DFT results

[r²SCAN] Pt12 Ti1 Y3 in P4/mmm: energy above hull = 2 meV/atom, cohesive energy = 6.35 eV/atom, states at Fermi level = 0.59 per eV per atom, unenhanced Sommerfeld coefficient = 22.2 mJ/(mol K²), density = 16.57 g/cm³, formation energy with spin-orbit coupling = -0.988 eV/atom
[r²SCAN] Au4 Ba3 La1 in P4/mmm: energy above hull = 33 meV/atom, cohesive energy = 3.75 eV/atom, states at Fermi level = 0.81 per eV per atom, unenhanced Sommerfeld coefficient = 15.36 mJ/(mol K²), density = 9.13 g/cm³, formation energy with spin-orbit coupling = -0.783 eV/atom
[r²SCAN] Se8 Ta5 in C2/m: energy above hull = 31 meV/atom, cohesive energy = 5.47 eV/atom, states at Fermi level = 0.22 per eV per atom, unenhanced Sommerfeld coefficient = 6.8 mJ/(mol K²), density = 9.22 g/cm³, formation energy with spin-orbit coupling = -0.856 eV/atom
[r²SCAN] In2 La2 Pd1 Rh3 in P3m1: energy above hull = 58 meV/atom, cohesive energy = 4.84 eV/atom, states at Fermi level = 0.55 per eV per atom, unenhanced Sommerfeld coefficient = 10.32 mJ/(mol K²), density = 9.00 g/cm³
[r²SCAN] Li1 Pb2 Sr2 in C2/m: energy above hull = 10 meV/atom, cohesive energy = 2.80 eV/atom, states at Fermi level = 0.44 per eV per atom, unenhanced Sommerfeld coefficient = 5.15 mJ/(mol K²), density = 6.13 g/cm³, formation energy with spin-orbit coupling = -0.677 eV/atom
[r²SCAN+rVV10] Ho3 In4 Te8 Y1 in R-3m (remark: 4f levels left out): energy above hull = 21 meV/atom, states at Fermi level = 0.018 per eV per atom, unenhanced Sommerfeld coefficient = 0.6 mJ/(mol K²), density = 6.50 g/cm³, formation energy with spin-orbit coupling = -1.117 eV/atom
[r²SCAN] Y8IrGa2 in C2/m: energy above hull = 73 meV/atom, cohesive energy = 4.60 eV/atom, states at Fermi level = 0.64 per eV per atom, unenhanced Sommerfeld coefficient = 16.7 mJ/(mol K²), density = 5.86 g/cm³, formation energy with spin-orbit coupling = -0.439 eV/atom
[r²SCAN] Ca2NiRh3Sb4 in P-4m2: energy above hull = 62 meV/atom, cohesive energy = 4.20 eV/atom, states at Fermi level = 0.55 per eV per atom, unenhanced Sommerfeld coefficient = 12.9 mJ/(mol K²), density = 7.36 g/cm³, formation energy with spin-orbit coupling = -0.658 eV/atom
[r²SCAN] LaCu2Sn2 in C2/m: energy above hull = 0.0 meV/atom, cohesive energy = 4.16 eV/atom, states at Fermi level = 0.28 per eV per atom, unenhanced Sommerfeld coefficient = 3.30 mJ/(mol K²), density = 7.74 g/cm³, formation energy with spin-orbit coupling = -0.509 eV/atom
[r²SCAN] Cu1 Ga1 Sc1 Zr1 in F-43m: energy above hull = 87 meV/atom, cohesive energy = 4.52 eV/atom, states at Fermi level = 0.44 per eV per atom, unenhanced Sommerfeld coefficient = 4.12 mJ/(mol K²), density = 6.23 g/cm³
[r²SCAN] Co1 Si3 Y2 in Fmmm: energy above hull = 27 meV/atom, cohesive energy = 5.27 eV/atom, states at Fermi level = 0.35 per eV per atom, unenhanced Sommerfeld coefficient = 4.92 mJ/(mol K²), density = 4.82 g/cm³
[r²SCAN] ZrPdZn2 in F-43m: energy above hull = 33 meV/atom, cohesive energy = 3.67 eV/atom, states at Fermi level = 0.37 per eV per atom, unenhanced Sommerfeld coefficient = 3.48 mJ/(mol K²), density = 8.49 g/cm³
[r²SCAN] Gd1 Mn1 Si1 in P4/nmm: energy above hull = 0.0 meV/atom, cohesive energy = 4.63 eV/atom, states at Fermi level = 0.37 per eV per atom, unenhanced Sommerfeld coefficient = 2.64 mJ/(mol K²), density = 6.74 g/cm³
[r²SCAN] In1 Ir2 Y3 in P4/mmm: energy above hull = 32 meV/atom, cohesive energy = 5.63 eV/atom, states at Fermi level = 0.44 per eV per atom, unenhanced Sommerfeld coefficient = 6.24 mJ/(mol K²), density = 9.51 g/cm³, formation energy with spin-orbit coupling = -0.780 eV/atom
[r²SCAN] La2AlGe3 in Pmm2: energy above hull = 54 meV/atom, cohesive energy = 4.58 eV/atom, states at Fermi level = 0.55 per eV per atom, unenhanced Sommerfeld coefficient = 7.74 mJ/(mol K²), density = 6.06 g/cm³
[r²SCAN] Ba1 Mg1 Sc1 Sn2 in I-4m2: energy above hull = 49 meV/atom, cohesive energy = 3.51 eV/atom, states at Fermi level = 0.68 per eV per atom, unenhanced Sommerfeld coefficient = 8.00 mJ/(mol K²), density = 4.89 g/cm³, formation energy with spin-orbit coupling = -0.652 eV/atom
[r²SCAN+rVV10] Cl5 Eu2 in C2/c: energy above hull = 0.0 meV/atom, cohesive energy = 4.33 eV/atom, states at Fermi level = 1.48 per eV per atom, unenhanced Sommerfeld coefficient = 24.36 mJ/(mol K²), density = 4.57 g/cm³
[r²SCAN] C4 O3 Y8 in C2/m: energy above hull = 37 meV/atom, cohesive energy = 6.41 eV/atom, states at Fermi level = 0.22 per eV per atom, unenhanced Sommerfeld coefficient = 8.0 mJ/(mol K²), density = 5.39 g/cm³
[r²SCAN+rVV10] Ag1 As2 Ba1 in Cmcm: energy above hull = 38 meV/atom, cohesive energy = 3.59 eV/atom, states at Fermi level = 0.32 per eV per atom, unenhanced Sommerfeld coefficient = 3.04 mJ/(mol K²), density = 6.57 g/cm³
[r²SCAN] ordered IrGe0.5Si0.5 in P2_1/m: energy above hull = 18 meV/atom, cohesive energy = 6.23 eV/atom, states at Fermi level = 0.51 per eV per atom, unenhanced Sommerfeld coefficient = 2.40 mJ/(mol K²), density = 13.5 g/cm³, formation energy with spin-orbit coupling = -0.511 eV/atom
[r²SCAN+rVV10] La6SnSb2Te3 in C2/m: energy above hull = 5 meV/atom, cohesive energy = 5.13 eV/atom, states at Fermi level = 0.38 per eV per atom, unenhanced Sommerfeld coefficient = 10.7 mJ/(mol K²), density = 6.32 g/cm³, formation energy with spin-orbit coupling = -1.633 eV/atom
[r²SCAN] Al1 Mg14 Zr1 in P-6m2: energy above hull = 89 meV/atom, cohesive energy = 2.06 eV/atom, states at Fermi level = 0.37 per eV per atom, unenhanced Sommerfeld coefficient = 13.8 mJ/(mol K²), density = 2.16 g/cm³
[r²SCAN] Ti2 Zr1 in Cmcm: energy above hull = 50 meV/atom, cohesive energy = 4.97 eV/atom, states at Fermi level = 1.13 per eV per atom, unenhanced Sommerfeld coefficient = 7.98 mJ/(mol K²), density = 5.35 g/cm³
[r²SCAN] Al5 Hf2 Pd2 Ti1 in P4/mbm: energy above hull = 90 meV/atom, cohesive energy = 4.96 eV/atom, states at Fermi level = 0.44 per eV per atom, unenhanced Sommerfeld coefficient = 10.4 mJ/(mol K²), density = 7.44 g/cm³, formation energy with spin-orbit coupling = -0.599 eV/atom